Calculated properties

Task: estimate the r2SCAN with hybrid band edges result for amorphous Hf0.6Ta0.4O1.6N0.4 on 4H-SiC (remark: a learned potential made the glass).
Answer: hole barrier height 1.372 eV

Task: estimate the r²SCAN result for monoclinic LaRhAl11 (C2/m).
Answer: lanthanum electric field gradient (Vzz) -2.37 ×10²¹ V/m², EFG asymmetry parameter η at the La site 0.18, absolute value of the nuclear quadrupole coupling constant of lanthanum 11.8 MHz, highest zero-field quadrupole resonance frequency of the La nuclei 2.52 MHz, rhodium electric field gradient (Vzz) 0.96 ×10²¹ V/m² and EFG asymmetry parameter η at the Rh site 0.04

Task: estimate the r²SCAN result for hexagonal CuAuAl2O4 (P-6m2).
Answer: average phonon frequency of the Cu atoms 172 1/cm, average phonon frequency of the Au atoms 117 1/cm, average phonon frequency of the Al atoms 420 1/cm and average phonon frequency of the O atoms 518 1/cm

Task: estimate the r²SCAN result for orthorhombic HfGe2 (Cmcm) (under biaxial strain of +1.5% in the (001) plane, other dimensions fixed).
Answer: min. optical phonon freq. at Γ (imag. as negative) 70.35 1/cm

Q: What does r2SCAN+rVV10 give for orthorhombic B6H10 (Cmc21)?
A: The effective mass of electrons along the crystallographic b axis is 0.81 mₑ, the electron effective mass me* along the a direction is 2.3 mₑ and the electron effective mass me* along the c direction is 2.6 mₑ.

Q: What does PBE0 give for the complex formed by substitutional magnesium on the gallium site and substitutional zinc on the gallium site in monoclinic Ga2O3?
A: The (1−/0) acceptor level above the valence band is 1.37 eV and the (2−/1−) double acceptor level above the valence band is 1.98 eV.

Task: estimate the PBEsol result for KTlHfF6 (P312).
Answer: theoretical smallest valence-to-conduction band gap at the same k-point 5.182 eV

Q: What does r²SCAN give for Ti6GaSn (Amm2)?
A: The total DOS at the Fermi energy calculated with SOC is 0.88 per eV per atom.

Q: What does r2SCAN+rVV10 give for rhombohedral ZrSe2 (R-3m)?
A: The atomic volume is 26.4 Å³ per atom.

Q: What does r²SCAN give for orthorhombic InAl2P2N (Imm2)?
A: The min. optical phonon freq. at Γ (imag. as negative) is 125.9 1/cm, the directionally averaged lattice thermal conductivity κL at 300 K is 29.70 W/(m K) and the κl,avg (300 K, no isotope scattering) is 29.78 W/(m K).

Q: What does HSE06 with spin–orbit coupling give for p-type conduction in hexagonal Ca5P3F (P63/mcm)?
A: The absolute Seebeck coefficient S(T = 900 K) at doping level N = 1e+18 cm⁻³ is 459 μV K⁻¹, the absolute Seebeck coefficient S(T = 900 K) at doping level N = 1e+19 cm⁻³ is 266 μV K⁻¹ and the absolute Seebeck coefficient S(T = 900 K) at doping level N = 1e+20 cm⁻³ is 107 μV K⁻¹.

Q: What does r2SCAN with spin–orbit coupling give for hexagonal Zr5CoPb3 (P63/mcm)?
A: The orbital moment per Co atom (M ∥ c) is 0.078 μB and the Co orbital moment for magnetization along the a axis is 0.065 μB.

Q: What does r²SCAN give for orthorhombic BaMg2S3 (Immm) (for T = 300 K)?
A: The force from third-order IFCs as % of that from second-order IFCs at classical thermal displacements is 19, the four-phonon share of heat-carrying phonon scattering in per cent is 10 and the Wigner coherence term as a percentage of total κL is 7.

Q: What does r²SCAN give for monoclinic La5Ni5Cu2 (C2/m)?
A: The mean La Bader volume is 23.0 Å^3, the mean Ni Bader volume is 20.5 Å^3 and the mean Cu Bader volume is 17.9 Å^3.

Q: What does optB88-vdW give for triclinic ZnPb4S4Se (P1)?
A: The theoretical bandgap is 1.05 eV.

Task: estimate the r2SCAN+rVV10 result for monoclinic Ba2CdBr6 (P21/c).
Answer: hole effective mass mh* at 6° from [001] 3.2 mₑ, hole effective mass at 6° from the normal to the bc plane 5.9 mₑ and hole mass along the b-axis 9.2 mₑ

Task: estimate the HSE06 result for monoclinic NaTaSiO5 (C2/c).
Answer: theoretical bandgap 5.49 eV

Task: estimate the r²SCAN result for the complex formed by substitutional silicon and substitutional silicon in cubic diamond (C).
Answer: (0/1+) donor level above the valence band 0.01 eV and (2−/0) transition level above the valence band 4.53 eV

Q: What does r2SCAN+rVV10 with HSE06 band edges give for LaCu2(10-11) (P6/mmm)/CsF(100) (Fm-3m) (remark: this method failed a lab check: a barrier's change between two metals on one substrate)?
A: The n-type SBH is 1.28 eV and the p-type SBH is 6.06 eV.

Q: What does r²SCAN give for the complex formed by substitutional scandium on the gallium site and a gallium vacancy defect in GaN (remark: Sc_Ga–v_Ga can rearrange into a lower defect)?
A: The (0/1+) donor level above the valence band is -0.07 eV, the (1−/0) acceptor level above the valence band is 0.85 eV, the (2−/1−) double acceptor level above the valence band is 1.33 eV and the (3−/2−) triple acceptor level above the valence band is 1.69 eV.

Q: What does r²SCAN give for trigonal Ca4V2O9 (P-3c1) (remark: elastically unstable)?
A: The theoretical density is 3.61 g/cc.

Task: estimate the r2SCAN+rVV10 result for orthorhombic SrPtBi (Pnma).
Answer: total DOS at the Fermi energy calculated with SOC 0.49 per eV per atom

Q: What does HSE06, intrinsic part, bands filled at 300 K give for orthorhombic KPtAg (Imma)?
A: The spin Hall conductivity σSH from the HSE06 hybrid functional is 30 ħ/e S/cm and the HSE06 spin Hall conductivity with spin polarization parallel to the spin current is 18 ħ/e S/cm.

Q: What does r²SCAN give for Ni5Sb (Cmmm)?
A: The Curie-Weiss temperature θCW is 142 K.